Computed values

We ran PET-OMat-S (machine-learned potential) on InAl7N8 in P3m1 and found that its unit cell volume is 180.0 Å³ and its number of formula units Z is 1.

We ran r²SCAN on InGaB2As4 in Amm2 and found that its volume of the conventional unit cell is 307.5 Å³, its number of formula units Z is 2 and its volume per atom is 19.22 Å³.